Crystal & Symmetry & Functional & Result \\
\hline
Ge3S2Te4 & P3m1 & r2SCAN+rVV10 & unit cell volume (9 atoms) 228.4 Å³ \\
MgOsB$_{2}$ & Pnma & DFT-r2SCAN & unit cell volume (Z = 4) 175.4 Å³; volume per atom 10.96 Å³ \\
Sn$_{3}$SeTe$_{2}$ & I4/mmm & DFT-PBE & unit cell volume 379.0 Å³; number of formula units Z 2 \\
Ag$_{2}$In$_{4}$Ni$_{2}$Bi$_{3}$Sb & C2 & DFT-PBEsol & unit cell volume 520.2 Å³; number of formula units Z 2 \\
ordered Hf$_{0.25}$Zr$_{0.75}$O$_{2}$ & P1 & PET-OMAD-S (machine-learned potential) & unit cell volume 133.7 Å³; number of atoms in the cell 12; volume per atom 11.14 Å³ \\
KMg$_{4}$Sb$_{3}$ & P4/mmm & r2SCAN+rVV10 & unit cell volume 240.4 Å³; number of atoms in the cell 8 \\
Sm$_{3}$Y$_{2}$CuBi$_{3}$ & P6$_{3}$/mcm & DFT-r2SCAN & unit cell volume (Z = 2) 500.4 Å³ \\
NiAs-type AlAs & P63/mmc & DFT-PBEsol & unit cell volume 72.37 Å³; number of atoms in the cell 4 \\
Ba$_{2}$LaSbO$_{6}$ & C2/m & DFT-r2SCAN & unit cell volume 323.2 Å³; number of formula units Z 2 \\
Li$_{3}$Ga$_{2}$ & R$\bar{3}$m & DFT-PBEsol & unit cell volume (hexagonal axes, Z = 3) 225.2 Å³ \\
YMo$_{2}$Fe$_{2}$ & I4/mmm & DFT-r2SCAN & unit cell volume (Z = 2) 169.0 Å³ \\
Pd$_{4}$AgAuSn$_{2}$ & P4/nmm & DFT-r2SCAN & unit cell volume (Z = 2) 269.2 Å³ \\
W$_{2}$MoCrC$_{4}$ & Cm & WC & unit cell volume 315.3 Å³; number of formula units Z 4 \\
moissanite-6H (silicon carbide) & - & DFT-PBE & unit cell volume 125.8 Å³; number of formula units Z 6 \\
silver tetraiodomercurate & Pmn2$_{1}$ & DFT-r2SCAN & unit cell volume (14 atoms) 538.2 Å³ \\
SrNdAlO$_{4}$ & Cmcm & DFT-HSE06 & unit cell volume (28 atoms) 344.4 Å³; volume per atom 12.30 Å³ \\